Simulation summary

Q: What does r2SCAN meta-GGA give for FeCoGa2 (space group P4/mmm)?
A: The stiffness coefficient c11 is 261 GPa, the stiffness coefficient c12 is 90.3 GPa, the stiffness coefficient c13 is 112 GPa, the stiffness coefficient c33 is 191 GPa, the stiffness coefficient c44 is 82.4 GPa and the stiffness coefficient c66 is 99.1 GPa.

Task: estimate the r2SCAN meta-GGA result for Y2Pd2Pt4P (space group I4/mmm, tetragonal).
Answer: hyperbolic bandwidth 0.00 eV and average interband dielectric loss factor ε″ over the 800–2500 nm band 33

Task: estimate the HSE06 hybrid DFT result for a random alloy of Pb0.524Ba0.476TiO3 (space group P4mm, tetragonal).
Answer: calculated E_g 3.35 eV

Q: What does vdW-DF2 give for InSbO4 (space group F-43m)?
A: The wavenumber of the lowest-lying optical phonon at the Brillouin zone centre (negative if imaginary) is -158.2 cm^-1.

Q: What does r²SCAN+rVV10 give for MgSc2O4 (space group Fd-3m)?
A: The formation energy is -3.61 eV/atom.

Q: What does r2SCAN meta-GGA give for ZnTeO4 (space group P2/c, monoclinic)?
A: The phonon cut-off frequency ν_max is 816 cm^-1, the highest LO phonon frequency at Γ is 804 cm^-1, the phonon band center is 381 cm^-1, the Debye temperature θ_D from the average phonon frequency is 732 K, the maximum phonon gap is 19 cm^-1 and the zero-point energy is 70.9 meV per atom.

Task: estimate the r²SCAN with spin–orbit coupling result for Ti2Pt2GaSb (space group I-42d, tetragonal) (remark: The undoped crystal's own electrons and holes change the coefficient by 10 μV/K or more up to 10¹⁸ per cm³ at 600 K and up to 10¹⁹ at 900 K, and the second set's often at heavier doping and lower temperature too. Those values hang on the gap, and on giving electrons and holes the same relaxation time. HSE06 gives these bands a gap of 1.34 eV).
Answer: relaxation-time-normalized electrical conductivity of the undoped crystal parallel to the a axis at 600 K 0.0040 ×10¹⁸ per Ω m s, relaxation-time-normalized electrical conductivity of the undoped crystal parallel to the a axis at 900 K 0.095 ×10¹⁸ per Ω m s, σ_cc/τ at zero doping and T = 600 K 0.0023 ×10¹⁸ per Ω m s and σ_cc/τ at zero doping and T = 900 K 0.057 ×10¹⁸ per Ω m s

Task: estimate the r2SCAN meta-GGA result for IrV3O9 (space group C2/c, monoclinic).
Answer: cohesion energy calculated with SO coupling 5.70 eV/atom

Task: estimate the r2SCAN meta-GGA result for La2NiAg3 (space group Pmm2, orthorhombic).
Answer: electric field gradient (EFG) V_zz at nickel nuclei -5.54 ×10²¹ V/m², Ni-site field-gradient asymmetry parameter 0.78, abs(C_Q) for Ni 21.7 MHz and maximum nickel nuclear quadrupole resonance (NQR) frequency 11.9 MHz

Q: What does r²SCAN+rVV10 give for amorphous Hf71Al29 oxynitride with 49% N (remark: a learned potential made the glass)?
A: The density d is 8.52 g cm⁻³.

Q: What does r2SCAN meta-GGA give for Zr5Zn4Al (space group P4/mmm, tetragonal)?
A: The shear modulus of elasticity is 39.5 GPa, the Young's modulus is 106 GPa, the Poisson ratio (ν) is 0.34, the ρ_calc is 6.67 g cm⁻³, the bulk modulus under hydrostatic loading is 113 GPa and the universal elastic anisotropy (A_U) is 4.3.

Task: estimate the r2SCAN meta-GGA result for CaAlB3O7 (space group Cmme, orthorhombic) (at T = 300 K).
Answer: 50% thermal conductivity accumulation frequency at 100 nm grain size 187 cm^-1 and 90% thermal conductivity accumulation frequency at 100 nm grain size 555 cm^-1

Q: What does HSE06 hybrid DFT give for Li3ErSb2 (space group P-3m1, trigonal) (remark: 4f levels left out)?
A: The calculated E_g is 0.16 eV.

Task: estimate the r²SCAN+rVV10 result for AuSbSe3 (space group C2/m).
Answer: ΔE_hull 58 meV per atom, cohesive energy (E_coh) 3.07 eV/atom, ρ_calc 6.85 g cm⁻³ and formation energy with SOC -0.120 eV/atom

Q: What does r²SCAN+rVV10 give for Cs2Li2P2S6 (space group C2/m, monoclinic)?
A: The m*_DOS (electrons) is 1.5 m_e, the effective density of states in the conduction band at 300 K is 4.5e+19 cm^-3, the spacing of the two lowest CBs is 0.49 eV, the m_h* is 1.7 m_e, the DOS effective mass m*_DOS (holes) is 3.3 m_e and the valence band effective density of states N_v at 300 K is 1.5e+20 cm^-3.

Task: estimate the r2SCAN meta-GGA result for Mg2Rh5SnSi2 (space group P4/mbm).
Answer: interband ε_2 at 0.5 eV 56, interband ε_2 at 0.75 eV 38, interband ε_2 at 1 eV 36, interband ε_2 at 1.25 eV 29, interband ε_2 at 1.5 eV 21 and interband ε_2 at 2 eV 16

Q: What does r2SCAN meta-GGA give for LiCeCuCl6 (space group P-1, triclinic)?
A: The calculated E_g is 0.00 eV.

Task: estimate the r2SCAN meta-GGA result for Pt5Ag2Zn (space group I4/mmm).
Answer: reflectance at 450 nm 65 %, reflectance at 550 nm 66 %, reflectance at 633 nm 68 % and reflectance at 650 nm 69 %

Q: What does HSE06 hybrid DFT give for LiTb2FeO6 (space group R-3, rhombohedral) (remark: 4f moments left out)?
A: The max abs(m) in Fe atomic spheres is 2.66 Bohr magnetons.

Task: estimate the r²SCAN+rVV10 result for CuGaF6 (space group C2/m, monoclinic).
Answer: abs(C_Q) for Ga 14.2 MHz and maximum gallium nuclear quadrupole resonance (NQR) frequency 7.38 MHz

Task: estimate the PET-OMat-S (machine-learned potential) result for SrLa2Cu (space group P4mm, tetragonal) (remark: without LO-TO splitting).
Answer: top zone-centre optical mode 108 cm^-1

Q: What does r2SCAN meta-GGA give for La3Pd2Pt (space group Cmmm, orthorhombic)?
A: The interband ε_2 at 3 eV is 8.9 and the interband ε_2 at 5 eV is 11.

Task: estimate the DFT (PBEsol) result for Mg2TiSiN4 (space group Pmn21, orthorhombic).
Answer: V/N 11.5 Å^3/atom

Task: estimate the r2SCAN meta-GGA result for YRh4B4 (space group P42/nmc, tetragonal).
Answer: stiffness coefficient c11 436 GPa, stiffness coefficient c12 145 GPa, stiffness coefficient c13 152 GPa, stiffness coefficient c33 420 GPa, stiffness coefficient c44 73.8 GPa and stiffness coefficient c66 98.5 GPa

Q: What does r2SCAN meta-GGA give for the (210) surface of Sr3Ti2O7 (space group P4/mmm, tetragonal)?
A: The surface energy γ is 1.29 J/m².

Task: estimate the TASK result for YGa2AlN4 (space group Pmm2, orthorhombic).
Answer: electron effective mass m* 0.25 m_e

Task: estimate the r2SCAN meta-GGA result for a neutral Ge vacancy (V_Ge) in MnFe6Ge6 (space group P6/mmm, hexagonal) (under germanium-rich conditions, on the 2c site at fractional coordinates 1/3, 2/3, 0) (remark: ends as Mn on Ge's site beside a vacancy of Mn).
Answer: unrelaxed defect formation energy 1.75 eV and change in total magnetic moment -0.3 Bohr magnetons

Q: What does r²SCAN+rVV10 give for Ag2InSe3 (space group Cc, monoclinic)?
A: The nearest-neighbour bond length d(Ag–Se) is 2.56 angstrom and the nearest-neighbour bond length d(In–Se) is 2.58 angstrom.

Task: estimate the r2SCAN meta-GGA result for K2MgZnF6 (space group P4/mmm, tetragonal).
Answer: calculated E_g 5.94 eV

Task: estimate the r2SCAN meta-GGA result for Y4GeS3 (space group R-3m, rhombohedral).
Answer: hyperbolic bandwidth 0.22 eV and average interband dielectric loss factor ε″ over the 800–2500 nm band 20

Task: estimate the r²SCAN+U result for CaMnSbO6 (space group P-31c, trigonal).
Answer: Mn spin moment magnitude (with SOC) 2.52 Bohr magnetons and net spin moment μ_S from a spin-orbit calculation 2.00 μB per formula unit

Q: What does r2SCAN meta-GGA give for Ba2MgGa4Al3 (space group P-4m2, tetragonal)?
A: The interband ε_2 at 0.5 eV is 50, the interband ε_2 at 0.75 eV is 33, the interband ε_2 at 1 eV is 21, the interband ε_2 at 1.25 eV is 21, the interband ε_2 at 1.5 eV is 22 and the interband ε_2 at 2 eV is 28.